Task: estimate the r2SCAN+U result for SrCr2SnO6 (R3, No. 146) (T = 300 K).
Answer: frequency below which heat is carried (50%) 63 cm-1 and frequency below which heat is carried (90%) 120 cm-1

Q: What does r2SCAN+rVV10 give for GaSn4Te5 (Immm, No. 71)?
A: The plasma frequency is 3.88 eV, the rms Fermi velocity is 7.41 ×10⁵ m/s, the resistivity times mean free path is 26.0 ×10⁻¹⁶ Ω m², the lowest plasma frequency is 3.83 eV, the highest plasma frequency is 3.93 eV and the resistivity times mean free path along best axis is 25.6 ×10⁻¹⁶ Ω m².

Q: What does r2SCAN+rVV10 with HSE06 band edges give for P21/c HfO2(10-1) on P-31m CaSb2O6(10-11)?
A: The valence offset (film less substrate) is 1.90 eV and the conduction offset (film less substrate) is 2.77 eV.

Task: estimate the r2SCAN result for ScZrNi4In2 (P-6m2, No. 187).
Answer: mean Bader basin volume (Sc) 10.9 Å³, mean Bader basin volume (Zr) 14.3 Å³, mean Bader basin volume (Ni) 15.9 Å³ and mean Bader basin volume (In) 19.0 Å³

Q: What does r2SCAN give for SnPb4S5 (R-3m, No. 166)?
A: The formation energy is -0.62 eV per atom.

Q: What does HSE06 give for the Ti(Hf) defect in O-Hf-Si glass (16.7 at.% Hf and 16.7 at.% Si, balance O) (remark: this method failed its lab check; a learned potential made the glass)?
A: The standard deviation over sites of the transition level above valence band (+1/0) is 0.11 eV, the standard deviation over sites of the transition level above valence band (0/-1) is 0.31 eV and the standard deviation over sites of the transition level above valence band (-1/-2) is 0.24 eV.

Task: estimate the PET-OMAD-S (machine-learned potential) result for Ca2Rh3As (R-3m, No. 166) (ε_biax = +1% in the (0001) plane).
Answer: lowest optical phonon at the zone centre (negative if imaginary) 96.05 cm⁻¹

Task: estimate the r2SCAN+U result for CoGa2O4 (Imma).
Answer: gap slope with pressure 20.5 meV/GPa, computed gap slope with log volume -4.20 eV, computed least direct gap slope with log volume -4.20 eV, log moment slope with log volume 0.07 and hydrostatic bulk modulus 205 GPa

Task: estimate the r2SCAN result for BaNi3Se4 (P2, No. 3).
Answer: computed least direct gap 0.15 eV

Q: What does r2SCAN give for Ag12Au17 (I-43m, No. 217)?
A: The density is 14.96 g/cm³, the energy above competing phases is 94 meV/atom, the cohesive energy is 3.15 eV/atom and the states at Fermi level is 0.24 per eV per atom.

Task: estimate the r2SCAN result for Bi as a dilute alloying solute in rock-salt MnN (Fm-3m, No. 225) (remark: it replaces Mn).
Answer: heat of solution at saturation 5.34 eV and change of volume 18.5 Å³ per solute atom

Q: What does r2SCAN + spin-orbit coupling give for electrons in Ba2Si3O8 (P21)?
A: The Seebeck coefficient at 300 K (doping 1e+18 per cm³) is -397 μV/K, the Seebeck coefficient at 300 K (doping 1e+19 per cm³) is -207 μV/K and the Seebeck coefficient at 300 K (doping 1e+20 per cm³) is -69 μV/K.

Q: What does r2SCAN+rVV10 give for a (211) slab of Li2(OH)I (Pnma, No. 62)?
A: The surface energy is 0.29 J/m².

Task: estimate the r2SCAN+rVV10 result for Cu substituting for Fe in FeF2 (Pa-3) (1 in 16).
Answer: net spin moment of the cell 61 μB and largest spin moment on one atom 3.635 μB

Q: What does r2SCAN give for ZrNb2 (P6_3/mmc, No. 194)?
A: The formation energy is 0.03 eV per atom.

Q: What does HSE06 + spin-orbit coupling give for electrons in the conduction band of Li2B6O9F2 (Cc, No. 9)?
A: The Seebeck coefficient at 900 K (doping 1e+18 per cm³) is -580 μV/K, the Seebeck coefficient at 900 K (doping 1e+19 per cm³) is -383 μV/K, the Seebeck coefficient at 900 K (doping 1e+20 per cm³) is -193 μV/K and the Seebeck coefficient at 900 K (doping 1e+21 per cm³) is -41 μV/K.